DFT results

aluminum antimonide (AlSb) [F-43m] by full matrix elements in PBEsol, on HSE06's bands -> electron mobility from full matrix elements 360 cm²/(V s)
Sn3BaO4 [P-62c] by full matrix elements in PBEsol, on HSE06's bands -> electron mobility from full matrix elements 47 cm²/(V s)